Calculated properties

Q: What does DFT-HSE06 give for BaCa2Zn2MgCd (space group R3m, No. 160)?
A: The mean atomic volume is 31.9 Å³ per atom.

Q: What does DFT-r2SCAN give for InAl2P2Sb (space group I-4m2) (at 2 GPa)?
A: The mean atomic volume is 24.3 Å³ per atom.

Task: estimate the DFT-r2SCAN result for CaCuP2O7 (space group P21/c, No. 14).
Answer: energy offset ΔE to the next same-spin valence band 0.02 eV

Task: estimate the PBEsol+DMFT result for TiAlO3 (space group Pnma) (+4.5% biaxial strain in the (001) plane).
Answer: largest screened d-shell local moment in the paramagnetic phase 0.969 μB and max. d-shell μ_inst 1.311 μB

Task: estimate the r2SCAN and HSE06 result for CuZnV2O7 (space group C2) (remark: signs depend on the cell's orientation).
Answer: e14 component of the piezoelectric stress tensor -0.26 C/m2, e16 component of the piezoelectric stress tensor 0.14 C/m2, e21 component of the piezoelectric stress tensor -0.19 C/m2, e22 component of the piezoelectric stress tensor -0.10 C/m2, e23 component of the piezoelectric stress tensor -0.06 C/m2 and e25 component of the piezoelectric stress tensor -0.08 C/m2

Q: What does DFT-r2SCAN give for La2Ag2In3 intermetallic (space group C2/m, No. 12)?
A: The La 5d PDOS at E_F (states/eV/La atom) is 1.01, the La 4f PDOS at E_F (states/eV/La atom) is 0.10, the Ag 4d PDOS at E_F (states/eV/Ag atom) is 0.065, the In 5s PDOS at E_F (states/eV/In atom) is 0.049 and the In 5p PDOS at E_F (states/eV/In atom) is 0.46.

Task: estimate the DFT-r2SCAN result for the (0001) surface of Mg2TiB6 (space group P6/mmm).
Answer: surface formation energy 1.83 J/m²

Task: estimate the DFT-PBEsol result for Mg4Ni3Cu intermetallic (space group C2/m, No. 12).
Answer: density of electronic states g(E) within roughly 0.4 eV on either side of the Fermi level 0.501 states/eV per atom

Q: What does r2SCAN+rVV10 give for tetragonal WSi2(001) on top of monoclinic TiO(20-1)?
A: The work of separation is 2.88 J/m², the shortest nearest-neighbor distance across the interface is 2.48 Å and the V_CPD is 1.85 eV.

Task: estimate the DFT-PBEsol result for ScKTe2 (scandium potassium telluride) (space group P-3m1, No. 164).
Answer: wavenumber of the lowest-lying optical phonon at the Brillouin zone centre (negative if imaginary) 88.43 cm-1

Q: What does DFT-r2SCAN give for ScTiPd4Al2 intermetallic (space group P4/mmm, No. 123)?
A: The per-atom electron population of the occupied Sc(3d) states is 1.7, the occupied Sc 3d band centre relative to E_F is -2.84 eV, the per-atom electron population of the occupied Ti(3d) states is 2.7, the occupied Ti 3d band centre relative to E_F is -2.36 eV, the per-atom electron population of the occupied Pd(4d) states is 9.3 and the occupied Pd 4d band centre relative to E_F is -3.84 eV.

Q: What does r2SCAN+rVV10 with HSE06 band edges give for a cubic BP(100)/rhombohedral AgScO2(01-12) stack?
A: The valence band step from the substrate to the film is 2.25 eV and the conduction band step from the substrate to the film is 0.675 eV.

Q: What does Boltzmann transport at a constant relaxation time (r2SCAN's bands fitted to HSE06's, with spin-orbit coupling) give for Tl3AgTe2 (space group P21/c) (temperature: 300, bands: hse06, doping: 19)?
A: The thermopower at 300 K for 10¹⁹ cm⁻³ hole doping within the constant scattering time approximation is 337 uV/K, the conductivity mass of holes (p = 10¹⁹ cm⁻³, T = 300 K) is 0.81 mₑ, the hole Fermi-surface complexity factor (carrier density 10¹⁹ cm⁻³, T = 300 K) is 2.2, the p-type PF_max (300 K, τ = 10 fs) is 8.6 μW/(cm K²), the best-axis power factor S²σ at optimal hole doping at 300 K for a relaxation time of 10 fs is 10.5 μW/(cm K²) and the p-type power factor anisotropy at 300 K (best-axis peak over worst-axis value at the same doping) is 1.6.

Task: estimate the DFT-r2SCAN result for DyZnPO (space group R-3m) (at 600 K).
Answer: phonon frequency below which 50% of the heat is carried 52 cm-1 and phonon frequency below which 90% of the heat is carried 123 cm-1

Q: What does DFT-r2SCAN give for kesterite Ag2ZnGeS4 (space group I-4, No. 82)?
A: The calculated band gap is 1.45 eV.
In the lab, Ag2ZnGeS4 (tetragonal, I-42m) shows a band gap of 2.5 eV.

Q: What does DFT-r2SCAN give for BaZrSiO5 (100) (space group C2/c, No. 15) (O-terminated, with O and BaZrSiO beneath, from the bulk band edges)?
A: The E_vac − E_VBM is 6.18 eV.

Q: What does DFT-r2SCAN give for Ba2AgLiTe2F2 (space group P-4m2, No. 115) (sheared by +2.25% between the [001] and [100] axes)?
A: The median optical transition energy is 5.324 eV, the total energy per atom referenced to zero strain is 1.118 meV per atom and the τ is 0.647 GPa.

Task: estimate the DFT-r2SCAN result for InBF4 (space group Pmn21).
Answer: electron effective mass along the b axis 0.75 mₑ, effective mass of electrons along the crystallographic a axis 0.98 mₑ and c-axis electron effective mass 1.1 mₑ

Task: estimate the WC result for Sc2TiO (scandium titanium oxide) (space group P63/mmc, No. 194) (under biaxial strain of +2% in the (0001) plane, other dimensions fixed).
Answer: density of electronic states g(E) within roughly 0.2 eV on either side of the Fermi level 0.921 states/eV per atom

Q: What does DFT-r2SCAN give for Mg2Ni3Ga2 (space group R-3m)?
A: The B_0 is 105 GPa.

Task: estimate the DFT-HSE06 result for FePt2Zn intermetallic (space group P4/mmm, No. 123).
Answer: density of electronic states g(E) within roughly 0.2 eV on either side of the Fermi level 0.279 states/eV per atom, spin polarization P close to the Fermi level -27.44 % and maximum site-projected spin moment 3.564 μB

Task: estimate the r2SCAN+rVV10 with HSE06 band edges result for a W-site vacancy in ordered WSe0.5S1.5 (space group Pm, No. 6) (1b site (0.49, 0.5, 1.0), under growth conditions most favorable to the defect) (remark: further charges may be stable).
Answer: formation energy at the VBM for charge state +2 5.37 eV, formation energy at the VBM for charge state +1 4.57 eV, formation energy at the VBM for charge state 0 4.38 eV, formation energy at the VBM for charge state -1 4.79 eV, formation energy at the VBM for charge state -2 5.62 eV and formation energy at the VBM for charge state -3 6.92 eV

Q: What does DFT-r2SCAN give for O-site S next to an O-site vacancy in monoclinic Ga2O3?
A: The metastable (+3/+4) CTL above the VBM is 0.95 eV, the metastable (+2/+3) CTL above the VBM is -0.52 eV, the metastable (+1/+2) CTL above the VBM is 2.56 eV and the metastable (0/+1) CTL above the VBM is 1.53 eV.

Task: estimate the DFT-HSE06 result for a Mg-on-Ag antisite defect in Ag2MgSnS4 (silver magnesium tin sulfide) (space group P-42m, No. 111) (remark: further charges may be stable).
Answer: (0/+1) CTL above the VBM 1.55 eV and (0/+1) CTL below the CBM 0.04 eV

Task: estimate the DFT-r2SCAN result for W13Mn3 intermetallic (space group Amm2, No. 38).
Answer: plasma energy 3.71 eV, RMS Fermi velocity 4.16 ×10⁵ m/s, resistivity–mean free path product (ρλ) 18.9 ×10⁻¹⁶ Ω m², lowest Drude plasma frequency 3.69 eV, largest principal value of ω_p 3.75 eV and ρλ along the most favorable axis 18.8 ×10⁻¹⁶ Ω m²

Q: What does DFT-r2SCAN give for Lu3Mn3Ga2Si (lutetium manganese gallium silicide) (space group P-62m, No. 189)?
A: The average net Bader charge per Lu atom is 1.51 e, the average net Bader charge per Mn atom is 0.08 e, the average net Bader charge per Ga atom is -1.63 e and the average net Bader charge per Si atom is -1.52 e.

Task: estimate the DFT-r2SCAN result for Y3Ni4Si4 (yttrium nickel silicide) (space group Immm, No. 71).
Answer: Y 4d PDOS at E_F (states/eV/Y atom) 0.56, Ni 3d PDOS at E_F (states/eV/Ni atom) 0.58 and Si 3p PDOS at E_F (states/eV/Si atom) 0.39

Task: estimate the r2SCAN+rVV10 result for MnGaSe3 (manganese gallium selenide) (space group Cmc21, No. 36) (temp. 600 K).
Answer: third-order force as a percentage of the second-order force for classical thermal displacements 28, percentage of the inverse lifetime of heat-carrying phonons due to four-phonon collisions 13 and 100 × κ_C/(κ_P + κ_C) 7

Q: What does DFT-HSE06 give for O-site N next to the H interstitial in MgO (magnesium oxide)?
A: The binding energy E_b (energy released on pairing) for Fermi energy at mid-gap is 2.55 eV, the binding energy E_b (energy released on pairing) for Fermi energy at the conduction band edge is -0.33 eV and the binding energy E_b (energy released on pairing) for neutral pair from neutral constituents is 5.62 eV.

Task: estimate the DFT-r2SCAN result for PtAuZn2 (space group Pmmm).
Answer: Pt 5d PDOS at E_F (states/eV/Pt atom) 0.21, Au 5d PDOS at E_F (states/eV/Au atom) 0.080 and Zn 3d PDOS at E_F (states/eV/Zn atom) 0.006

Q: What does DFT-r2SCAN give for TaW intermetallic (space group P21/m, No. 11)?
A: The Drude plasma frequency is 7.4 eV, the rms Fermi velocity is 0.68 ×10⁶ m/s, the electronic density of states N(E_F) for both spin directions is 0.76 per eV per atom, the electron–phonon coupling constant λ is 0.43, the λ_tr is 0.41 and the λ_tr-weighted median phonon energy is 18 meV.

Q: What does DFT-r2SCAN give for Ag4Au4Sn (space group I4/mmm)?
A: The principal component of the electric field gradient at the silver site is -1.93 ×10²¹ V/m² and the EFG asymmetry (Ag) is 0.91.